Crystal	Symmetry	System	Functional	Remark	Result
tetragonal Mo5Si3	I4/mcm	dilute Sb solute	r²SCAN	it replaces Si	solution energy referenced to the solute chemical potential at saturation 1.55 eV; volume change 8.6 Å³ per solute atom
amorphous alumina–GaPt interface	-	-	r2SCAN with HSE06 band edges	a learned potential made the glass; doubtful	Schottky barrier Φ<sub>p</sub> 4.038 eV
Sc2CoRh	P4/mmm	-	r²SCAN	-	plasma energy ħω_p 3.42 eV; r.m.s. Fermi speed 5.16 ×10⁵ m/s; ρλ 24.2 ×10⁻¹⁶ Ω m²; lowest Drude plasma frequency 3.31 eV; highest plasma frequency ω<sub>p</sub> in any direction 3.47 eV; product of bulk resistivity and mean free path (ρ<sub>0λ</sub>) along the optimal axis 23.7 ×10⁻¹⁶ Ω m²
ThNI	P4/nmm	N vacancy	r2SCAN+rVV10 with HSE06 band edges	further charges may be stable	ZPL energy for hole capture by the +1 charge state 2.01 eV; Franck–Condon shift for hole capture at charge +1 0.44 eV; average phonon energy ⟨ħω⟩ for hole trapping at a defect of charge +1 46 meV; Huang–Rhys factor S (lower bound, hole capture, q = +1) 9.6; classical barrier height E<sub>b</sub> for nonradiative h⁺ capture at q = +1 1.39 eV; luminescence peak if a centre of charge +1 captures a hole radiatively 1.57 eV
Ca1 N4 Tc1 Zn2	No. 31	-	r²SCAN	-	electron density-of-states effective mass 6.4 m_e; N<sub>c</sub> at 300 K 4.1e+20 cm^-3; gap to the next-higher conduction band in the same spin channel 0.00 eV; effective mass (holes) 1.7 m_e; density of states effective mass of holes 4.1 m_e; N<sub>v</sub> at 300 K 2.1e+20 cm^-3
m-hafnia	-	complex of a substitutional nitrogen impurity at the oxygen site and a substitutional silicon impurity at the hafnium site	PBE0	N_O–Si_Hf(+4) has rearranged away from the named sites	binding energy E<sub>b</sub> (N<sub>O</sub><sup>••••</sup> + Si<sub>Hf</sub><sup>×</sup> → (N<sub>O</sub>-Si<sub>Hf</sub>)<sup>••••</sup>, positive means attraction) 2.54 eV
S4 Te2 Zr3	No. 164	at p = 1.5 GPa	r2SCAN+rVV10	without LO-TO splitting	ω<sub>max</sub>(Γ) 328 cm-1
B2 In1 Ni1 O6	No. 2	-	r2SCAN+U	-	shear modulus 82.9 GPa; modulus of elasticity 213 GPa; Poisson's ratio 0.28; mass density 5.14 g/cc; bulk modulus B 156 GPa; universal elastic anisotropy (A<sub>U</sub>) 0.67